crystal & space group & system & functional & Sommerfeld parameter γ [mJ/(mol K²)] \\
\hline
cubic VPd3 & No. 221 & - & PBEsol+DMFT & 74.36 \\
monoclinic RuTlOCl4 & No. 12 & atomically thin sheet, 2-layer & PBEsol+DMFT & 4.851 \\
orthogersdorffite (NiAsS) & - & - & PBEsol+DMFT & 5.787 \\
A15 Nb3Ir & - & - & PBEsol+DMFT & 8.264 \\
AuVS2 & R-3m & at 20 GPa & PBEsol+DMFT & 4.472 \\
orthorhombic CrRu3Al2 & No. 65 & - & PBEsol+DMFT & 14.280 \\
tetragonal FeIr2Rh & No. 119 & - & PBEsol+DMFT & 38.456 \\
D022 VPt3 & I4/mmm & +1.5% biaxial strain in the (100) plane, other dimensions held & PBEsol+DMFT & 18.552 \\
monoclinic ordered Hf0.5Ti0.5TaO4 & No. 10 & at a pressure of 7.5 GPa & PBEsol+DMFT & 23.664 \\
rhombohedral Y2Fe3Al & No. 166 & - & PBEsol+DMFT & 149.34 \\
rhombohedral ordered CrTa0.5Nb0.5C2 (11-20) surface & No. 166 & 4.6 Å thick & PBEsol+DMFT & 12.052 \\
monoclinic Y6CoNiTe2 & No. 6 & - & PBEsol+DMFT & 22.16 \\
hexagonal NbMoCN & No. 187 & (4,4) superlattice & PBEsol+DMFT & 7.240 \\
cubic IrRhAl2 & No. 225 & - & PBEsol+DMFT & 3.360 \\
monoclinic TaTiC & No. 8 & - & PBEsol+DMFT & 5.103 \\
tetragonal Cr5Ir (110) surface & No. 123 & 8.0 Å thick & PBEsol+DMFT & 32.700 \\